Simulation summary

crystal  functional  remark  result
Pm-3m TmIn3(100) on P42/mnm MgTa2O6(100)  r2SCAN+rVV10  this method failed a lab check: work of separation  work of separation per unit area 1.60 J/m²
Y5Si3 (0001)/Au (110), lattice match 2  r2SCAN+rVV10  -  work of separation per unit area 3.82 J/m²; shortest interatomic distance across the interface 2.40 Å; ΔΦ (film relative to the substrate) -2.61 eV
Cu2MgSiSe4 (010)/CuGaSe2 (101)  r2SCAN+rVV10  -  work of separation per unit area 0.28 J/m²; shortest interatomic distance across the interface 2.41 Å; interfacial dipole energy -0.21 eV
Au (111)/CaNb2O4 (010)  r2SCAN+rVV10  this method failed a lab check: work of separation  work of separation per unit area 1.34 J/m²
Pbcn V2C(010) on P-3m1 CaCd2As2(0001)  r2SCAN+rVV10  this method failed a lab check: work of separation  work of separation per unit area 2.05 J/m²
MgAu (100)/ZnSb2O6 (100)  r2SCAN+rVV10  this method failed a lab check: work of separation  work of separation per unit area 2.96 J/m²
YTaO4 (−111) (M′-fergusonite structure)–Cd (0001) interface  r2SCAN+rVV10  this method failed a lab check: a work of adhesion's change between two substrates  interface separation energy 0.45 J/m²; work of adhesion W_ad (at most 2γ_metal) 0.45 J/m²; Young's contact angle 92 deg
KI (110)/GaAs (110)  r2SCAN+rVV10  -  work of separation per unit area 0.264 J/m²; shortest interatomic distance across the interface 2.91 Å; interfacial dipole energy -1.43 eV
Fe3Si (110)/ZnSnAs2 (110)  r2SCAN+rVV10  this method failed a lab check: work of separation  work of separation per unit area 2.21 J/m²
Immm Sr2PdO3(001) on Fm-3m CaF2(110)  r2SCAN+rVV10  -  work of separation per unit area 1.27 J/m²; shortest interatomic distance across the interface 2.33 Å; interfacial dipole energy -0.55 eV
CoAsS (010)/AlAs (110), lattice match 2  r2SCAN+rVV10  -  work of separation per unit area 1.09 J/m²; shortest interatomic distance across the interface 2.31 Å; interfacial dipole energy 0.236 eV
Pm-3m KMgF3(110) on I-42d AgAlS2(101)  r2SCAN+rVV10  -  work of separation per unit area 1.14 J/m²; shortest interatomic distance across the interface 1.79 Å; interfacial dipole energy -1.56 eV
hexagonal CdS (11-20)/ScTaO4 (010)  r2SCAN+rVV10  -  work of separation per unit area 0.882 J/m²; shortest interatomic distance across the interface 2.29 Å; interfacial dipole energy 0.335 eV
Pnma LaScO3(100) on F-43m BP(110)  r2SCAN+rVV10  -  work of separation per unit area 1.81 J/m²; shortest interatomic distance across the interface 1.47 Å; interfacial dipole energy -2.12 eV
bilayer TaSe3  r2SCAN+rVV10  this method failed a lab check: work of separation  separation energy per unit area 0.38 J/m²
BaS3 (101)/Sr2PdO3 (001)  r2SCAN+rVV10  -  work of separation per unit area 0.585 J/m²; shortest interatomic distance across the interface 2.55 Å; interfacial dipole energy 0.762 eV